Computed values

Calculations on C₁₉H₁₅ClN₂O [P1̄] with r2SCAN+rVV10 yield an O-site Vzz of 13.0 ×10²¹ V/m², an EFG asymmetry parameter η at the O site of 0.38, an unsigned quadrupole coupling constant (QCC) of O of 8.02 MHz, a highest ν_NQR(O) of 2.34 MHz, a Cl-site Vzz of 35.0 ×10²¹ V/m² and an EFG asymmetry parameter η at the Cl site of 0.07.

With r2SCAN+rVV10, we obtain for Mo2OBr2Cl4 [P-1] a calculated band gap Eg of 1.07 eV.

With r²SCAN, we obtain for rock-salt CrN [Fm-3m] an orientation-averaged linear CTE (1000 K) of 7.9 10⁻⁶/K and an orientation-averaged linear CTE (1300 K) of 8.0 10⁻⁶/K.

With r²SCAN, we obtain for the Ni₃Ga–GaN(101̄0) interface an interfacial energy of 1.75 J m⁻².

With r²SCAN, we obtain for beta-bismuth oxide a ratio of bulk to shear moduli (K/G) of 1.15, a compressional wave velocity of 2.91 km/s, a S-wave velocity VS of 1.85 km/s, an average sound speed v_avg of 2.03 km/s, a Debye temperature TD of 233 K and a theoretical minimum κL of 0.55 W/(m K). Experimentally, Bi2O3 (α, P21/c) has a Debye temperature of 316 K.

With HSE06+D3, we obtain for MgTeO₃ (magnesium tellurite) [R3̄] a calculated band gap Eg of 4.59 eV.

Calculations on AlGa₂P₂Sb [P3m1] (6 GPa) with r²SCAN yield a mean atomic volume of 21.4 A^3/atom.

Calculations on NiCo₂ [C2/m] with r²SCAN yield a Ni-site Vzz of -0.73 ×10²¹ V/m², an EFG asymmetry parameter η at the Ni site of 0.34, an unsigned quadrupole coupling constant (QCC) of Ni of 2.87 MHz and a highest ν_NQR(Ni) of 1.46 MHz.

With HSE, we obtain for Mn₃CoFe₂ [P2/m] (under biaxial strain of -1% in the (010) plane) a magnetization M of 0.00 μB/atom.

With r2SCAN+rVV10, we obtain for In₂Rb₂As₂O [P6₃/mmc] a shear modulus of 21 GPa and a modulus of elasticity of 53 GPa.

With r²SCAN, we obtain for Pt₁₂FeTi₃ [P4/mmm] a ΔEf of -0.78 eV per atom.

With PET-OMat-S (machine-learned potential), we obtain for Zr₂Sr₃Se₇ [I4/mmm] a lowest ω_opt(Γ) (< 0 if imaginary) of -55.67 cm⁻¹.

With r²SCAN, we obtain for MnCo2 [C2/m] a maximum ρλ over the transport axes of 12.4 ×10⁻¹⁶ Ω m² and a transport spin polarization Pt of 72 %.

Calculations on Nb₂TaO₆ [P4₂/mnm] with r²SCAN yield a dω/dP of the highest-frequency phonon of 5.3 cm-1/GPa, a mode gamma of the highest-energy phonon of 1.55, a minimum mode Grüneisen parameter for frequencies at or above 50 cm-1 of -11.7 and a modulus of volume elasticity of 245 GPa.

With HSE, we obtain for VNbSr₄O₈ [Cmmm] a calculated smallest direct gap of 2.50 eV.

With HSE, we obtain for Al₂GaAs₂Sb [P3m1] a bulk elastic modulus of 66 GPa.